crystal & space group & functional & result \\
\hline
As3Cl3SSe2 & R3 & rVV10 & cell volume V (hexagonal axes, 27 atoms) 652.0 Å³ \\
Ta2TiW3 & Amm2 & PET-MAD-S 1.6 (machine-learned potential) & unit cell volume (Z = 2) 200.0 Å³; volume per atom 16.66 Å³ \\
pyroxene-type BiGaO3 & - & DFT-PBEsol & volume of the conventional unit cell (Z = 4) 276.4 Å³; volume per atom 13.82 Å³ \\
CGe4Si5 & I-4m2 & DFT-HSE06 & cell volume 374.6 Å³; number of formula units Z 2; volume per atom 18.73 Å³ \\
As2CoFePd2 & P-4m2 & DFT-r2SCAN & unit cell volume 85.44 Å³; number of atoms in the cell 6 \\
Li5NiO4 & Pmmn & r2SCAN+U & conventional cell volume (20 atoms) 188.8 Å³ \\
Br3PbRb & Pnma & r2SCAN+rVV10 & cell volume V 692.6 Å³; number of formula units Z 4; volume per atom 34.63 Å³ \\
Ba3LuCrS6 & R-3c & r2SCAN+rVV10 & cell volume V (hexagonal axes, Z = 6) 1645 Å³ \\